DFT results

2H-SnS2, at T = 600 K
functional: r²SCAN+rVV10
median velocity of phonons carrying heat along the best-conducting direction: 2.8 km s⁻¹
median τph (heat carriers, highest-κ direction): 7.1 ps

PdAuTeO6 (C2/c), at 300 K
functional: r2SCAN
median velocity of phonons carrying heat along the best-conducting direction: 1.9 km s⁻¹
median τph (heat carriers, highest-κ direction): 24 ps

CaYbH2Cl2 (P4mm), at 300 K
functional: r2SCAN
median velocity of phonons carrying heat along the best-conducting direction: 1.6 km s⁻¹
median τph (heat carriers, highest-κ direction): 6.4 ps

K2MnS2 (Ibam), at T = 300 K
functional: r²SCAN+rVV10
median velocity of phonons carrying heat along the best-conducting direction: 1.9 km s⁻¹
median τph (heat carriers, highest-κ direction): 4.5 ps

CsAgF3 (I4/mcm), at 300 K
functional: r2SCAN
median velocity of phonons carrying heat along the best-conducting direction: 2.1 km s⁻¹
median τph (heat carriers, highest-κ direction): 2.0 ps

AgRu(SO4)2 (C2/m), at 300 K
functional: r2SCAN
median group velocity vg of the heat carriers in the most thermally resistive direction: 1.3 km s⁻¹

CsSmCdTe3 (Cmcm), at 300 K
functional: r²SCAN+rVV10
median group velocity vg of the heat carriers in the most thermally resistive direction: 0.70 km s⁻¹
median heat-carrier lifetime in the least thermally conductive direction: 14 ps

BaPdPtO6 (P312), at 600 K
functional: r2SCAN
median velocity of phonons carrying heat along the best-conducting direction: 1.8 km s⁻¹
median τph (heat carriers, highest-κ direction): 3.3 ps

Mn2Pd3O8 (C2/m), at T = 600 K
functional: r²SCAN+U
median velocity of phonons carrying heat along the best-conducting direction: 2.7 km s⁻¹
median τph (heat carriers, highest-κ direction): 9.6 ps

CuO (I4/m), at T = 300 K
functional: r2SCAN
median group velocity vg of the heat carriers in the most thermally resistive direction: 2.3 km s⁻¹
median heat-carrier lifetime in the least thermally conductive direction: 53 ps

BaCu2O3 (Cmmm), at T = 300 K
functional: r2SCAN
median group velocity vg of the heat carriers in the most thermally resistive direction: 1.8 km s⁻¹
median heat-carrier lifetime in the least thermally conductive direction: 9.5 ps

TbBi2O4I (P4/mmm), at 600 K
functional: r2SCAN
median group velocity vg of the heat carriers in the most thermally resistive direction: 1.5 km s⁻¹
median heat-carrier lifetime in the least thermally conductive direction: 19 ps

K2SiAs2 (Ibam), at T = 300 K
functional: r²SCAN+rVV10
median group velocity vg of the heat carriers in the most thermally resistive direction: 1.4 km s⁻¹
median heat-carrier lifetime in the least thermally conductive direction: 7.0 ps

Mg2SiO4 (Cmc21), at 300 K
functional: r2SCAN
median group velocity vg of the heat carriers in the most thermally resistive direction: 4.0 km s⁻¹
median heat-carrier lifetime in the least thermally conductive direction: 8.1 ps

Cs2LiAsO4 (Cmc21), at T = 300 K
functional: r2SCAN
median velocity of phonons carrying heat along the best-conducting direction: 1.4 km s⁻¹
median τph (heat carriers, highest-κ direction): 5.5 ps

KPd2O3 (R-3m), at T = 300 K
functional: r2SCAN
median group velocity vg of the heat carriers in the most thermally resistive direction: 1.9 km s⁻¹
median heat-carrier lifetime in the least thermally conductive direction: 17 ps